First-principles data

r2SCAN gives RhRuSc6 [I4/mmm, tetragonal] a computed energy gap of 0.0 eV. PET-MAD-S 1.6 (machine-learned potential) gives HgSnSr [P63mc, hexagonal] (+1% axial strain in the [0001] direction) a minimum optical phonon frequency ω_min at the Γ point (imaginary modes negative) of 49.65 cm⁻¹. r2SCAN gives Ge2Mg3PtSi3 [P-62m, hexagonal] a volume of 17 Å³ per atom. r2SCAN+rVV10 gives V6C5 (0001) on MnTiO3 (0001) a smallest cross-interface atomic separation of 1.96 Å and a dipole-induced potential shift at the interface of 1.21 eV. r2SCAN+rVV10 gives the random-alloy phase of Pb0.486Ca0.514Te [Fm-3m, cubic] an alloy mixing energy E_mix of 14.7 meV atom⁻¹, a ΔH_mix/[x(1 − x)] of 0.118 eV per shared site, a calculated density of 6.22 g/cc and a relative volume of mixing ΔV_mix/V_Vegard of 0.6 %. optPBE-vdW predicts that Zr6IrSe2 [P-62m] (remark: doubtful: the k-mesh, or the interpolation on it, may be too coarse) has an average DOS within approximately ±0.2 eV of the Fermi level of 0.595 states/eV per atom. r2SCAN gives the (10-10) surface of TaMn2 [P63/mmc] (ending in half a plane of Mn over 2 Mn and 2 Ta) a surface energy σ of 2.7 J m-2. r2SCAN+rVV10 with HSE06 band edges gives Mg2SiO4 (100)/hexagonal CdS (10-10) a VBO (Mg2SiO4 − CdS) of -1.34 eV and a CBO (Mg2SiO4 − CdS) of 3.25 eV. r2SCAN predicts that Li5PuO5 [C2/m] has a volume of 11 Å³ per atom. r2SCAN+U+rVV10 predicts that Cs2NaMoBr6 [Fm-3m] has a magnetic moment per atom of 0.0 μ_B/atom. r2SCAN gives Si64Zn [P-43m, cubic] a volume of 20 Å³ per atom. r2SCAN shifted to the HSE06 gap gives MnO6PoRa [P312, trigonal] an index of refraction at 589 nm for light polarized perpendicular to the c-axis of 2.26 and a refractive index n_c at 589 nm of 2.06. r2SCAN predicts that Ba4Pd3Zn [Pmm2, orthorhombic] has a color coordinate L* of 72, an a* value of 0.00, a b* of 0.00 and a CIE 1976 a,b chroma of 0.00. r2SCAN gives As3InRh4 [Imm2, orthorhombic] (remark: metallic, and in good metals electrons carry most of the heat) a Pugh's ratio B/G of 2.62, a compressional wave velocity of 5.21 km s⁻¹, a sound velocity v_T (shear mode) of 2.62 km s⁻¹, a Debye-averaged speed of sound of 2.94 km s⁻¹, a characteristic Debye temperature Θ of 344 K and a κ_min of 0.90 W m⁻¹ K⁻¹. r2SCAN predicts that Cs3F6Tl [I4/mmm, tetragonal] has a band-gap shift per unit pressure of -80.6 meV/GPa, a computed derivative of the band gap with respect to ln V of 1.72 eV, a computed derivative of the smallest direct gap with respect to ln V of -2.03 eV and a bulk modulus of 21.3 GPa. HSE06 predicts that Be2CdS4Zn [P3m1, trigonal] (remark: doubtful: it includes the strain energy of another functional's geometry) has an E_form of -0.9 eV per atom. HISS+SOC predicts that CrMnReTa4W [Pm, monoclinic] ((2+2) SL) has an average DOS within approximately ±0.4 eV of the Fermi level of 0.381 states/eV per atom. r2SCAN predicts that BeMgSe2 [I-42d, tetragonal] (remark: signs depend on the cell's orientation) has an e14 of 0.04 C/m2 and an e36 of 0.17 C/m2. r2SCAN predicts that Ca2S4SrY [P2/m, monoclinic] has a mean Bader charge on strontium atoms of 1.45 e, a mean Bader charge on calcium atoms of 1.48 e, a mean Bader charge on yttrium atoms of 1.88 e and a mean Bader charge on sulfur atoms of -1.57 e. r2SCAN predicts that the (100) surface of ZnIn4Ga [I422] (ending in 2 In over 2 In) has a vacuum work function of 4.1 eV. r2SCAN+rVV10 with HSE06 band edges predicts that SrTe (100)/TiO2 (112) (I41/amd) has a VBO (SrTe − TiO2) of 3.07 eV and a CBO (SrTe − TiO2) of 1.68 eV. r2SCAN+SOC gives titanium mononitride [R3m, rhombohedral] an average DOS within approximately ±0.2 eV of the Fermi level of 0.187 states/eV per atom and an average v_F of 2.663 10⁵ m/s. r2SCAN + spin-orbit coupling predicts that hole transport in Bi6Ca4O13 [Amm2, orthorhombic] has a peak relaxation-time-normalized power factor at room temperature of 8.1 ×10¹⁰ W/(m K² s), a peak relaxation-time-normalized power factor at 600 K of 13 ×10¹⁰ W/(m K² s) and a peak relaxation-time-normalized power factor at 900 K of 16 ×10¹⁰ W/(m K² s). r2SCAN+rVV10 shifted to the HSE06 gap predicts that Rb2GdTmS4 [P-3m1] (remark: 4f levels left out) has a threshold energy for direct absorption of 1 per micrometer of 3.68 eV, a computed absorption edge offset above E_g of 0.43 eV, a threshold energy for direct absorption of 10 per micrometer of 3.90 eV, an absorption coefficient at 589 nm from direct transitions of 0.00 per μm and an ideal solar cell efficiency for a 0.5 μm thick absorber with direct absorption only of 1.1 %. HSE06 gives ZrIrBi [F-43m] a computed energy gap of 0.9 eV. r2SCAN+U gives Al2FeLi3O6 [C2/m, monoclinic] a splitting between the top valence band and the next same-spin band of 0.00 eV. r2SCAN+U gives Ba3FeO9Sn2 [P-3m1, trigonal] a computed energy gap of 0.0 eV. r2SCAN+rVV10 predicts that InAs (110) on SrCN2 (11-20) has a work of interfacial separation of 0.772 J m-2, a smallest cross-interface atomic separation of 2.28 Å and a dipole-induced potential shift at the interface of 1.79 eV. r2SCAN gives GeO6SSr [P312, trigonal] (remark: doubtful) a harmonic mean of the directional hole effective masses of 4.868 m_0. HSE06 predicts that the (1 0 0) surface of alluaudite-like In2Na3O12P3 (top layer O, then O and Na3P, from the bulk band edges) has an E_vac − E_CBM of 3.0 eV. r2SCAN predicts that C4Ca3Rh [Immm, orthorhombic] has a Fermi velocity (RMS average) of 3.87 10⁵ m/s, an intraband plasma frequency for a-axis polarisation of 3.27 eV, a plasma frequency along the b axis of 4.97 eV and a plasma energy along the c direction of 1.42 eV. r2SCAN+rVV10 predicts that CaNi [R-3m] has a color coordinate L* of 71, an a* value of 2 and a b* of -5.